DFT results

r²SCAN predicts that Ag5Al3 (Amm2) has a volume of the unit cell (16 atoms) of 263.2 Å³.

Tersoff (force field) predicts that Ge3Si (P-4m2, No. 115) has a unit-cell volume of 87.74 Å³ and a number of formula units Z of 1.

GGA-PBE predicts that cubic CaRuO3 (Pm-3m) has a unit cell volume of 60.33 Å³ and a number of formula units Z of 1.

HSE predicts that Ag2CdI6Mg (R3, No. 146) has a unit cell volume (hexagonal axes) of 1143 Å³ and a number of atoms in the cell of 30.

GGA-PBEsol gives CoSc2 (I4/mcm, No. 140) a volume of the conventional unit cell (Z = 4) of 214.2 Å³ and a volume per atom of 17.85 Å³.

MACE-MPA-0 (machine-learned potential) gives O4Sn3Sr (P-62c, No. 190) a unit-cell volume of 304.3 Å³, a number of atoms in the cell of 16 and a volume per atom of 19.02 Å³.

BLYP gives α-BeO4S a unit cell volume (Z = 2) of 153.2 Å³.

MACE-MPA-0 (machine-learned potential) predicts that GeHfSiTi (Pmm2, No. 25) (remark: doubtful) has a cell volume V (8 atoms) of 135.3 Å³.

r2SCANh gives HoO4P (I4_1/amd, No. 141) a unit-cell volume (24 atoms) of 280.6 Å³.

GGA-PBE gives zinc-blende CSi a unit-cell volume of 83.99 Å³ and a number of atoms in the cell of 8.

HSE06+D3 gives Cs2O3Pb (Cmcm, No. 63) a conventional cell volume of 517.9 Å³, a number of formula units Z of 4 and a volume per atom of 21.58 Å³.

GAM predicts that Al2IrPt (Fm-3m, No. 225) has a cell volume V of 226.9 Å³ and a number of atoms in the cell of 16.

PET-OMAD-S (machine-learned potential) predicts that In5AlAsP5 (R3) has a unit-cell volume (hexagonal axes) of 897.9 Å³ and a number of atoms in the cell of 36.

HSE predicts that BaPd2Zn2 (Fmmm, No. 69) has a unit cell volume (20 atoms) of 430.7 Å³.

r2SCAN+rVV10 gives I8MoNb (Ccc2, No. 37) a volume of the unit cell (40 atoms) of 1494 Å³ and a volume per atom of 37.34 Å³.

GGA-PBEsol gives ZnPb (P-6m2) a cell volume of 47.22 Å³ and a number of atoms in the cell of 2.

r²SCAN predicts that LiS2Sc (R3m, No. 160) has a cell volume (hexagonal axes, 12 atoms) of 238.0 Å³.

r²SCAN gives IrTi4 (I4/m, No. 87) a volume of the unit cell of 160.0 Å³, a number of formula units Z of 2 and a volume per atom of 16.00 Å³.

LDA gives La6MnN2Zn (I4/mmm, No. 139) a cell volume V (20 atoms) of 444.8 Å³ and a volume per atom of 22.24 Å³.

r2SCAN+U predicts that Li7O16W5 (P-1, No. 2) has a unit cell volume of 307.4 Å³, a number of formula units Z of 1 and a volume per atom of 10.98 Å³.

SevenNet-l3i5 (machine-learned potential) gives CuTa5 (P4/mmm, No. 123) a cell volume V of 103.8 Å³ and a number of atoms in the cell of 6.

r2SCAN+U predicts that Cr2F5 (C2/c, No. 15) has a cell volume (Z = 4) of 357.6 Å³ and a volume per atom of 12.77 Å³.

N12 gives BeSe2 (Pa-3, No. 205) a cell volume (Z = 4) of 201.4 Å³.

PET-OMat-S (machine-learned potential) gives AlO6RuY2 (Fm-3m, No. 225) a cell volume V (40 atoms) of 444.2 Å³.

r²SCAN predicts that MgSiSr (F-43m, No. 216) has a cell volume of 343.8 Å³ and a number of formula units Z of 4.

r2SCAN+rVV10 gives Bi4GaIn3 (P-43m, No. 215) a volume of the conventional unit cell (8 atoms) of 289.7 Å³ and a volume per atom of 36.21 Å³.

r²SCAN predicts that Ag2S6Sc2Sn (C2/m, No. 12) has a cell volume (Z = 2) of 471.0 Å³.

rev-vdW-DF2 gives S2Se2SnTe2W2 (P1, No. 1) a unit cell volume of 436.8 Å³, a number of formula units Z of 2 and a volume per atom of 24.27 Å³.

r2SCAN+rVV10 gives In2Li2S6Si (Cc, No. 9) a cell volume of 958.8 Å³ and a number of formula units Z of 4.

r²SCAN predicts that AsCd2Sb3Sn2 (C2, No. 5) has a cell volume V (16 atoms) of 532.3 Å³ and a volume per atom of 33.27 Å³.

r²SCAN predicts that BiCuPdS3 (P2_12_12_1, No. 19) has a unit cell volume (Z = 4) of 489.6 Å³ and a volume per atom of 20.40 Å³.

r²SCAN gives Co2Pd2W (C2/m, No. 12) a volume of the unit cell (10 atoms) of 135.4 Å³ and a volume per atom of 13.54 Å³.